Calculated properties

## Sn2NbS6 [#12], +3% uniaxial deformation along [001], cell otherwise fixed
rev-vdW-DF2 results
density of states within about 0.2 eV of the Fermi level: 0.226 states/eV per atom
energy relative to the unstrained cell: 3.386 meV/atom
uniaxial stress, positive in tension: 1.770 GPa

## Al4ZnIr3Ca2 [#115]
r2SCAN results
absorption of a small sphere in water (400 to 700 nm): 20 μm²/μm³
absorption of a small sphere in water (700 to 1350 nm): 4.3 μm²/μm³

## VCa3N3 [#63], S_{N}, 8g position, fractional coordinates 0.19, 0.62, 0.25, growth environment where the defect forms most readily
r2SCAN with HSE06 band edges results
formation energy with Fermi level in mid gap: 1.88 eV

## MnMg4S5 [#12]
r2SCAN shifted to the HSE06 gap results
refractive index at long wavelengths: 2.25
electronic permittivity: 5.07
refractive index at 589 nm: 2.32
birefringence at long wavelengths: 0.005
birefringence at 589 nm: 0.006
Abbe number: 24

## PuAc2K3Se6 [#12]
r2SCAN+rVV10 shifted to the HSE06 gap results
onset of direct absorption at 1 per μm: 3.18 eV
theoretical onset above band gap: 0.52 eV
onset of direct absorption at 10 per μm: 4.26 eV
direct absorption at 589 nm: 0.00 per μm
efficiency of an ideal solar cell 0.5 μm thick by direct absorption: 1.4 %

## amorphous Si38B32Al30 oxide
r2SCAN with HSE06's shift results
remark: a learned potential made the glass
theoretical Tauc gap: 6.814 eV
refractive index at 633 nm: 1.527

## RuAl7 [P2/m]
HSE06 results
density of states within about 0.2 eV of the Fermi level: 0.342 states/eV per atom

## Fe3ScC [#221]
r2SCAN results
interband ε2 (3 eV): 14
interband ε2 (5 eV): 7.8

## Hf3Ti3CoAs2 [P-62m]
r2SCAN results
field gradient Vzz (Hf): -14.3 ×10²¹ V/m²
field gradient's asymmetry (Hf): 0.82
quadrupole coupling size (Hf): 1165 MHz
highest NQR line (Hf): 232 MHz
field gradient Vzz (Ti): -2.01 ×10²¹ V/m²
field gradient's asymmetry (Ti): 0.60

## Nb2MgS4 [#58], T = 600 K
r2SCAN results
median speed (heat carriers along the worst direction): 2.1 km/s
median lifetime (heat carriers along the worst direction): 8.8 ps

## Ga3In4Ba [#123]
r2SCAN results
energy of formation: -0.32 eV/atom

## Zr [R-3m]
r2SCAN results
interband ε2 (0.5 eV): 66
interband ε2 (0.75 eV): 67
interband ε2 (1 eV): 53
interband ε2 (1.25 eV): 35
interband ε2 (1.5 eV): 27
interband ε2 (2 eV): 24

## In2Zn2HgCl6 [#2]
r2SCAN+rVV10 results
quadrupole coupling size (In): 91.1 MHz
highest NQR line (In): 14.3 MHz

## GaInZnTe2Se2 [#5], p-type conduction
r2SCAN + SOC results
Seebeck coefficient at 600 K (doping 1e+18 per cm³): 522 μV/K
Seebeck coefficient at 600 K (doping 1e+19 per cm³): 330 μV/K
Seebeck coefficient at 600 K (doping 1e+20 per cm³): 170 μV/K
Seebeck coefficient at 600 K (doping 1e+21 per cm³): 92 μV/K

## CuNiGe3O8 [Cm], -1.5% biaxial strain in the (100) plane
r2SCAN results
theoretical band gap: 1.18 eV

## NbSrF6 [#5]
r2SCAN results
Curie Weiss temperature: -0.13 K

## A15 Mo3Ge
PBEsol results
density of states within about 0.4 eV of the Fermi level: 0.480 states/eV per atom

## CrP [Pnma]
r2SCAN results
resistivity times mean free path along worst axis: 119 ×10⁻¹⁶ Ω m²

## ZnNi3Ta2 [#194]
r2SCAN results
net moment: 0.29 μB/atom

## WNi4Al [F-43m]
PBEsol results
bulk modulus: 239 GPa

## GaAgCa2N [#11]
r2SCAN results
states at the Fermi level: 0.28 per eV per atom

## InOs2Pa2 [#127]
r2SCAN results
electrons per atom (filled shells, Pa 6d): 3.1
band centre from the Fermi level (filled shells, Pa 6d): -3.04 eV
electrons per atom (filled shells, Pa 5f): 1.7
band centre from the Fermi level (filled shells, Pa 5f): -1.48 eV
electrons per atom (filled shells, Os 5d): 6.8
band centre from the Fermi level (filled shells, Os 5d): -2.49 eV

## BaPt4B [P6/mmm]
r2SCAN results
reflectance (450 nm): 47 %
reflectance (550 nm): 54 %
reflectance (633 nm): 53 %
reflectance (650 nm): 53 %

## Pt2PdF9 [#5]
HSE06 results
theoretical least direct gap: 1.11 eV

## GdTeCl [#129]
HSE03 results
theoretical band gap: 0.62 eV

## Co5Si [#65], opposite spins on successive (100) layers
PBEsol results
density of states within about 0.4 eV of the Fermi level: 1.664 states/eV per atom
largest spin moment on one atom: 0.000 μB
energy relative to the ferromagnetic start: 37.53 meV per Co atom

## Ga2Rh2La [#129]
r2SCAN results
absorption of a small sphere in water (400 to 700 nm): 17 μm²/μm³
absorption of a small sphere in water (700 to 1350 nm): 5.3 μm²/μm³

## ordered Ca3SbAs0.5P0.5 [#14], Fe_{Ca}, atomic position 4e: 0.37, 0.05, 0.25
HSE06 results
remark: further charges may be stable
transition level above valence band (+1/0): 0.41 eV
transition level below conduction band (+1/0): 1.29 eV

## junction between CaSnO3 and KTaO3 on a (001) KTa0.75Nb0.25O3 substrate
a dielectric-dependent hybrid + SOC results
remark: this method failed a lab check: barrier for electrons
electron barrier from the first layer into the second: -0.441 eV

## 6H-silicon carbide, V_{Si}, 2b site (1/3, 2/3, 0.17)
r2SCAN with HSE06 band edges results
unpaired electrons (charge +2): 0.00
unpaired electrons (charge +1): 1
unpaired electrons (charge -1): 3
unpaired electrons (charge -2): 2

## CrInScF6 [#5]
r2SCAN+U results
volume: 17.7 Å³/atom

## W2Sr3O9 [#15], Tb_{Sr}, Wyck. 4e, frac. coords 0 0.24 0.25, defect's lowest-energy growth limit
r2SCAN with HSE06 band edges results
remark: further charges may be stable
formation energy with Fermi level in mid gap: -0.46 eV